Simulation summary

Within r2SCAN+U, Na2TiCl4 in Pbam, #55 (at 300 kelvin) is found to have a lattice contribution to the thermal conductivity of 1.2 W/m-K, an isotopically pure κ_ph of 1.2 W/m-K, a lattice thermal conductivity including grain-boundary scattering (100 nm grains) of 1.1 W/m-K, a lattice thermal diffusivity α_L of 0.72 mm²/s, a constant-volume heat capacity of 1.72 MJ/(m³ K) and a heat-capacity-weighted anharmonic phonon linewidth as a percentage of frequency of 5.8. GaSi23 in Pm-3n, #223 (at 300 kelvin) was studied in r²SCAN (remark: metallic, and in good metals electrons carry most of the heat; the lattice part leaves out scattering by electrons, so may be too high), where its lattice contribution to the thermal conductivity equals 4.6 W/m-K, its isotopically pure κ_ph equals 4.6 W/m-K, its lattice thermal conductivity including grain-boundary scattering (100 nm grains) equals 3.4 W/m-K, its lattice thermal diffusivity α_L equals 3.0 mm²/s, its constant-volume heat capacity equals 1.54 MJ/(m³ K) and its heat-capacity-weighted anharmonic phonon linewidth as a percentage of frequency equals 5.3. K2PdSe2 in Immm, #71 (at 300 kelvin) was studied in r2SCAN+rVV10, where its lattice contribution to the thermal conductivity equals 2.9 W/m-K, its isotopically pure κ_ph equals 2.9 W/m-K, its lattice thermal conductivity including grain-boundary scattering (100 nm grains) equals 2.1 W/m-K, its lattice thermal diffusivity α_L equals 1.9 mm²/s, its constant-volume heat capacity equals 1.51 MJ/(m³ K) and its heat-capacity-weighted anharmonic phonon linewidth as a percentage of frequency equals 2.2. Within r²SCAN, Cs2Li2SiO4 in P-1, #2 (at 300 kelvin) is found to have a κ_ph ∥ a of 1.4 W/m-K, a κ_L along b of 1.3 W/m-K and a lattice thermal conductivity along the c axis of 0.84 W/m-K. Within r²SCAN, Ba3Al2N4 in Pnna, #52 (at 600 kelvin) is found to have a lattice contribution to the thermal conductivity of 1.9 W/m-K, an isotopically pure κ_ph of 1.9 W/m-K, a lattice thermal conductivity including grain-boundary scattering (100 nm grains) of 1.8 W/m-K, a lattice thermal diffusivity α_L of 0.86 mm²/s, a constant-volume heat capacity of 2.19 MJ/(m³ K) and a heat-capacity-weighted anharmonic phonon linewidth as a percentage of frequency of 4.2. Within r²SCAN, double perovskite Sr2GdNbO6 (at 300 kelvin) is found to have a lattice contribution to the thermal conductivity of 2.4 W/m-K, an isotopically pure κ_ph of 2.4 W/m-K, a lattice thermal conductivity including grain-boundary scattering (100 nm grains) of 2.0 W/m-K, a lattice thermal diffusivity α_L of 1.0 mm²/s, a constant-volume heat capacity of 2.39 MJ/(m³ K) and a heat-capacity-weighted anharmonic phonon linewidth as a percentage of frequency of 3.8. MgTeO4 in P2_1/c, #14 (at 300 kelvin) was studied in r²SCAN, where its lattice contribution to the thermal conductivity equals 19 W/m-K, its isotopically pure κ_ph equals 19 W/m-K, its lattice thermal conductivity including grain-boundary scattering (100 nm grains) equals 11 W/m-K, its lattice thermal diffusivity α_L equals 7.1 mm²/s, its constant-volume heat capacity equals 2.66 MJ/(m³ K) and its heat-capacity-weighted anharmonic phonon linewidth as a percentage of frequency equals 0.93. Within r²SCAN, InHfSbO6 in P-31c, #163 (at 300 kelvin) is found to have a lattice contribution to the thermal conductivity of 9.5 W/m-K, an isotopically pure κ_ph of 9.6 W/m-K, a lattice thermal conductivity including grain-boundary scattering (100 nm grains) of 5.3 W/m-K, a lattice thermal diffusivity α_L of 3.8 mm²/s, a constant-volume heat capacity of 2.53 MJ/(m³ K) and a heat-capacity-weighted anharmonic phonon linewidth as a percentage of frequency of 1.2.